Simulation summary

Q: What does r2SCAN give for CuTa3O8 (P21/c, No. 14)?
A: The shear modulus is 59 GPa and the Young modulus is 157 GPa.

Q: What does r2SCAN give for Ti2Au2In (P4/mbm, No. 127)?
A: The shear modulus is 52.5 GPa, the Young modulus is 139 GPa, the Poisson's ratio is 0.32, the density ρ is 10.9 g/cm3, the bulk modulus B is 129 GPa and the universal elastic anisotropy index is 0.25.

Task: estimate the r2SCAN result for Ca4AgGa3 (Pmm2, No. 25).
Answer: shear modulus 21.3 GPa, Young modulus 53.9 GPa, Poisson's ratio 0.27, density ρ 3.77 g/cm3, bulk modulus B 36.8 GPa and universal elastic anisotropy index 1.4

Task: estimate the r2SCAN result for Ba5Ge2Sb (I4/mcm, No. 140).
Answer: shear modulus 17.5 GPa, Young modulus 43.3 GPa, Poisson's ratio 0.24, density ρ 5.02 g/cm3, bulk modulus B 27.3 GPa and universal elastic anisotropy index 0.22

Q: What does r2SCAN give for TiPt2 (Immm, No. 71)?
A: The shear modulus is 81.2 GPa, the Young modulus is 218 GPa, the Poisson's ratio is 0.34, the density ρ is 15.9 g/cm3, the bulk modulus B is 231 GPa and the universal elastic anisotropy index is 1.2.

Task: estimate the r2SCAN+rVV10 result for C13H9BF2N2O (Cc, No. 9).
Answer: shear modulus 5.8 GPa, Young modulus 14.7 GPa, Poisson's ratio 0.26, density ρ 1.58 g/cm3, bulk modulus B 9.1 GPa and universal elastic anisotropy index 2.4

Q: What does r2SCAN+rVV10 give for InZr2Te4 (P2/m, No. 10)?
A: The shear modulus is 18.7 GPa, the Young modulus is 46.0 GPa, the Poisson's ratio is 0.23, the density ρ is 5.80 g/cm3, the bulk modulus B is 27.4 GPa and the universal elastic anisotropy index is 0.57.

Task: estimate the r2SCAN+rVV10 result for K2Cu(C2O4)2·4H2O (P21/c, No. 14).
Answer: shear modulus 11.4 GPa, Young modulus 29.9 GPa, Poisson's ratio 0.31, density ρ 2.30 g/cm3, bulk modulus B 23.6 GPa and universal elastic anisotropy index 1.3

Task: estimate the r2SCAN result for Ti3Mn3FePd9 (P-3m1).
Answer: shear modulus 64 GPa and Young modulus 170 GPa

When KCaCl3 (chlorocalcite, Pnma) is measured, the density is 2.155 g/cm³ (X-ray cell).
Q: What does r2SCAN+rVV10 give for cubic perovskite potassium calcium chloride?
A: The shear modulus is 14.4 GPa, the Young modulus is 37.1 GPa, the Poisson's ratio is 0.28, the density ρ is 2.05 g/cm3, the bulk modulus B is 28.6 GPa and the universal elastic anisotropy index is 2.0.

Q: What does r2SCAN give for Y5Pd4Zn (P4/mmm)?
A: The shear modulus is 32.3 GPa, the Young modulus is 86.5 GPa, the Poisson's ratio is 0.34, the density ρ is 7.18 g/cm3, the bulk modulus B is 88.4 GPa and the universal elastic anisotropy index is 0.02.

Q: What does r2SCAN give for CaLa2Fe3C6 (Amm2, No. 38)?
A: The shear modulus is 75 GPa and the Young modulus is 187 GPa.

Task: estimate the r2SCAN result for Zr5O2 (C2/c).
Answer: shear modulus 79 GPa and Young modulus 201 GPa

Task: estimate the r2SCAN+U result for La2MgMnO6 (P21/c).
Answer: shear modulus 90 GPa and Young modulus 227 GPa

Q: What does r2SCAN give for Gd2Ni2Al (Immm, No. 71)?
A: The shear modulus is 35 GPa and the Young modulus is 92 GPa.

Q: What does r2SCAN give for Y3GaN (Cmcm, No. 63)?
A: The shear modulus is 58.2 GPa, the Young modulus is 142 GPa, the Poisson's ratio is 0.22, the density ρ is 5.41 g/cm3, the bulk modulus B is 86.1 GPa and the universal elastic anisotropy index is 0.06.

Q: What does r2SCAN give for FePd2Al3 (P-3m1, No. 164)?
A: The shear modulus is 74 GPa and the Young modulus is 191 GPa.

Task: estimate the r2SCAN result for Sc5Ir4Pt (P4/mmm, No. 123).
Answer: shear modulus 72.1 GPa, Young modulus 190 GPa, Poisson's ratio 0.32, density ρ 11.7 g/cm3, bulk modulus B 173 GPa and universal elastic anisotropy index 0.32

Q: What does r2SCAN give for CaSc3SiAs (P4/nmm, No. 129)?
A: The shear modulus is 46 GPa and the Young modulus is 112 GPa.

Task: estimate the r2SCAN result for La4Ag3Sn (I4/mmm, No. 139).
Answer: shear modulus 14.9 GPa, Young modulus 41.1 GPa, Poisson's ratio 0.37, density ρ 7.21 g/cm3, bulk modulus B 54.3 GPa and universal elastic anisotropy index 1.3

Q: What does r2SCAN give for CaLaZn (I4mm, No. 107)?
A: The shear modulus is 20.0 GPa, the Young modulus is 49.1 GPa, the Poisson's ratio is 0.23, the density ρ is 4.40 g/cm3, the bulk modulus B is 30.1 GPa and the universal elastic anisotropy index is 0.26.

Q: What does r2SCAN give for BiTi8O7 (Cmmm, No. 65)?
A: The shear modulus is 91 GPa and the Young modulus is 231 GPa.

Q: What does r2SCAN give for K2LiIrF6 (Fm-3m)?
A: The shear modulus is 24.7 GPa, the Young modulus is 64.7 GPa, the Poisson's ratio is 0.31, the density ρ is 4.96 g/cm3, the bulk modulus B is 56.5 GPa and the universal elastic anisotropy index is 0.01.

Task: estimate the r2SCAN+U result for LiFe2Rh2IrO8 (P43212, No. 96).
Answer: shear modulus 59 GPa and Young modulus 159 GPa